{"formula": "tetragonal Tl2CdSnSe4", "sg": "I-42m", "xc": "SCAN", "unit cell volume (Z = 2) [Å³]": 456.5}
{"formula": "LaPdSn", "sg": "P63/mmc", "xc": "r2SCAN meta-GGA", "unit cell volume (6 atoms) [Å³]": 155.1}
{"formula": "tetragonal ZrTlAl2", "sg": "P4/mmm", "xc": "vdW-DF2", "unit cell volume (4 atoms) [Å³]": 85.29}
{"formula": "HfSnS3Se", "sg": "Imm2", "xc": "PET-OMAD-S (machine-learned potential)", "unit cell volume (24 atoms) [Å³]": 563.4}
{"formula": "tetragonal TaAu2Cu", "sg": "P4mm", "xc": "EAM (force field)", "unit cell volume [Å³]": 63.33, "number of atoms in the cell": 4, "volume per atom [Å³]": 15.83}
{"formula": "L21 MnCo2Sb", "xc": "DFT (PBE)", "unit cell volume [Å³]": 217.8, "number of formula units Z": 4}
{"formula": "PbAl2Te4", "sg": "Cccm", "xc": "r2SCAN+rVV10", "unit cell volume (Z = 4) [Å³]": 903.3, "volume per atom [Å³]": 32.26}
{"formula": "Zr2CCl2", "sg": "P-3m1", "xc": "r2SCAN+rVV10", "unit cell volume (5 atoms) [Å³]": 91.50}
{"formula": "monoclinic SrCa2PbTe3Se", "sg": "Pm", "xc": "r2SCAN meta-GGA", "unit cell volume [Å³]": 264.1, "number of formula units Z": 1}
{"formula": "Sr23AgZr4O32", "sg": "Cmmm", "xc": "PBE0", "unit cell volume (Z = 2) [Å³]": 2064}
{"formula": "L12 Pt3Ni", "sg": "Pm-3m", "xc": "EAM (force field)", "unit cell volume [Å³]": 55.49, "number of formula units Z": 1}
{"formula": "rhombohedral Tb2Fe5Co12", "sg": "R-3m", "xc": "r2SCAN meta-GGA", "unit cell volume (hexagonal axes) [Å³]": 737.0, "number of atoms in the cell": 57}
{"formula": "tetragonal GeSb2Se2Te2", "sg": "I-4m2", "xc": "r2SCAN meta-GGA", "unit cell volume (14 atoms) [Å³]": 411.8, "volume per atom [Å³]": 29.41}
{"formula": "monoclinic Cd3Hg3S2Te4", "sg": "Pm", "xc": "Stillinger-Weber (force field)", "unit cell volume (Z = 1) [Å³]": 367.4, "volume per atom [Å³]": 30.62}
{"formula": "orthorhombic FeSe2", "xc": "rev-vdW-DF2", "unit cell volume [Å³]": 98.76, "number of formula units Z": 2, "volume per atom [Å³]": 16.46}
{"formula": "zinc-blende GaN", "sg": "F-43m", "xc": "AM05", "unit cell volume (Z = 4) [Å³]": 90.79}
{"formula": "half-Heusler ZrIrAs", "xc": "r2SCAN meta-GGA", "unit cell volume (12 atoms) [Å³]": 229.6, "volume per atom [Å³]": 19.14}
{"formula": "rhombohedral PbSnO3", "sg": "R3m", "xc": "WC", "unit cell volume (hexagonal axes) [Å³]": 211.5, "number of formula units Z": 3}
{"formula": "tetragonal CdZnS2", "sg": "P-4m2", "xc": "DFT (PBEsol)", "unit cell volume (4 atoms) [Å³]": 87.22}
{"formula": "monoclinic LiLa2NbO6", "sg": "P21/c", "xc": "r2SCAN+D3(BJ)", "unit cell volume (20 atoms) [Å³]": 254.2, "volume per atom [Å³]": 12.71}
{"formula": "tetragonal K2O", "sg": "P42/mnm", "xc": "OFR2", "unit cell volume (Z = 2) [Å³]": 151.4}
{"formula": "trigonal KNaZn2Sb2", "sg": "P-3m1", "xc": "r2SCAN meta-GGA", "unit cell volume [Å³]": 170.3, "number of formula units Z": 1, "volume per atom [Å³]": 28.39}
{"formula": "HgZnS2", "sg": "Pmn21", "xc": "r2SCAN meta-GGA", "unit cell volume [Å³]": 180.2, "number of formula units Z": 2, "volume per atom [Å³]": 22.53}
{"formula": "orthorhombic AgCdF3", "sg": "Pnma", "xc": "r2SCAN+rVV10", "unit cell volume (20 atoms) [Å³]": 289.0}
{"formula": "monoclinic Cs6H4IBr", "sg": "C2/m", "xc": "r2SCAN+rVV10", "unit cell volume (Z = 2) [Å³]": 899.2, "volume per atom [Å³]": 37.47}
{"formula": "beta-Co", "xc": "DFT (PBEsol)", "unit cell volume [Å³]": 41.61, "number of atoms in the cell": 4}
{"formula": "Ba4GaIr2O10", "sg": "Cmc21", "xc": "r2SCAN meta-GGA", "unit cell volume [Å³]": 1008, "number of formula units Z": 4, "volume per atom [Å³]": 14.82}
{"formula": "MnFeGe3", "sg": "P3m1", "xc": "DFT (PBE)", "unit cell volume (5 atoms) [Å³]": 74.50}
{"formula": "tetragonal Ti2MnFeCo4", "sg": "P4mm", "xc": "r2SCAN meta-GGA", "unit cell volume (Z = 1) [Å³]": 99.92}
{"formula": "tetragonal Ga2AsN", "sg": "P-4m2", "xc": "DFT (PBE)", "unit cell volume [Å³]": 69.22, "number of formula units Z": 1}
{"formula": "trigonal Li3Ag3NAs", "sg": "P3m1", "xc": "MACE-MPA-0 (machine-learned potential)", "unit cell volume [Å³]": 124.0, "number of formula units Z": 1}
{"formula": "triclinic VOF", "sg": "P-1", "xc": "r2SCAN+U", "unit cell volume [Å³]": 194.6, "number of atoms in the cell": 18}